Mg3VO4 in I4/mmm | r2SCAN+U | maximum local magnetic moment: 2.20 Bohr magnetons | magnetization: 0.00 T | E(lowest non-FM order) − E(FM): -75 meV per magnetic atom
Sr2Pd3Bi2 in #12 | r2SCAN+rVV10 | occupation n_4d per Pd atom: 9.5 | band center ε_4d − EF of occupied Pd states: -2.65 eV | occupation n_6s per Bi atom: 1.8 | band center ε_6s − EF of occupied Bi states: -11.22 eV | occupation n_6p per Bi atom: 3.8 | band center ε_6p − EF of occupied Bi states: -2.85 eV